First-principles data

Li$_{3}$Zn$_{2}$SbO$_{6}$ (C2/m), V$_{Zn}$ by r2SCAN with HSE06 band edges (remark: further charges may be stable) → emission FWHM at 300 K for electron capture in charge state -1 0.73 eV
Al$_{2}$CS (P-4m2), Fe$_{Al}$ by r2SCAN with HSE06 band edges → PL FWHM (300 K, hole capture, initial charge 0) 0.33 eV
ZnBr2 (I41/acd), Br vacancy, site 32g at 0.01 -0.0 0.88 by r2SCAN+rVV10 with HSE06 band edges → PL FWHM (300 K, hole capture, initial charge -1) 0.48 eV
LiGeBO4 (I-4), Al on Ge's site by r2SCAN with HSE06 band edges (remark: further charges may be stable) → emission FWHM at 300 K for electron capture in charge state 0 0.88 eV
LaPS4 (I41/acd), N on S's site, site 32g at 0.07 0.0 0.84 by r2SCAN+rVV10 with HSE06 band edges → emission FWHM at 300 K for electron capture in charge state 0 0.50 eV
quartz-type AlAsO$_{4}$, Mg$_{Al}$ by r2SCAN with HSE06 band edges (remark: further charges may be stable) → emission FWHM at 300 K for electron capture in charge state 0 0.78 eV
Ca$_{6}$Sb$_{2}$AsP (P2$_{1}$/c), O$_{Sb}$ by r2SCAN+rVV10 with HSE06 band edges → PL FWHM (300 K, hole capture, initial charge 0) 0.38 eV
In$_{2}$Te$_{2}$Se (Cc), N$_{Te}$, 4a (0.15, 0.28, 0.9) by r2SCAN+rVV10 with HSE06 band edges (remark: further charges may be stable) → emission FWHM at 300 K for electron capture in charge state 0 0.31 eV
Cu3PSe3S (Cm), interstitial H by r2SCAN with HSE06 band edges → PL FWHM (300 K, hole capture, initial charge 0) 0.29 eV
Ca$_{6}$HfO$_{8}$ (Fm-3m), Al$_{Hf}$ by r2SCAN with HSE06 band edges → emission FWHM at 300 K for electron capture in charge state 0 0.72 eV
ordered GaSb$_{0.125}$As$_{0.875}$ (F-43m), Sb$_{Ga}$, Wyckoff position 16e at (0.62, 0.62, 0.62) by r2SCAN with HSE06 band edges (remark: further charges may be stable) → emission FWHM at 300 K for electron capture in charge state +2 0.23 eV
β-Ca$_{3}$N$_{2}$, Co$_{Ca}$ by r2SCAN with HSE06 band edges → PL FWHM (300 K, hole capture, initial charge 0) 0.42 eV
Sr2MgWO6 (I4/m), interstitial H by r2SCAN with HSE06 band edges (remark: further charges may be stable) → PL FWHM (300 K, hole capture, initial charge 0) 0.69 eV
orthorhombic-I HfO$_{2}$ (Pbca), V$_{O}$, crystallographic site 8c, frac. coords. [0.0, 0.02, 0.74] by r2SCAN with HSE06 band edges (remark: further charges may be stable) → PL FWHM (300 K, hole capture, initial charge +1) 0.69 eV
CuAu-ordered Ga$_{0.5}$Al$_{0.5}$As, V$_{Al}$ by r2SCAN with HSE06 band edges (remark: further charges may be stable) → PL FWHM (300 K, hole capture, initial charge -3) 0.19 eV
4H-SiC (P6$_{3}$mc), Si$_{C}$, 2a (0, 0, 0.19) by DD-RSH-CAM (remark: further charges may be stable) → emission FWHM at 300 K for electron capture in charge state +1 0.43 eV